DFT results

compound, space group, system, functional, remark, result
CaTiNi₂, P4/mmm, -, DFT-r2SCAN, -, Re εr at 633 nm wavelength 1.5; ε″(633 nm) 20
Sc in place of Ni at the interface of NiSi2(001) on Si(001), -, 1.69×10¹⁴ per cm², DFT-HSE06, another sort of site lies lower; the Fermi level reaches a band edge; a lone dopant may differ; an idealized interface; the same calculation in r2SCAN failed its lab check, ΔΦBn (doped − undoped) -0.32 eV
Rb₂SiBrCl₅, I4mm, -, r²SCAN+rVV10, -, formation energy per atom -1.8 eV/atom
Pr2ZnMnO6, C2/m, -, DFT-HSE06, 4f levels left out, calculated VBM–CBM gap 3.5 eV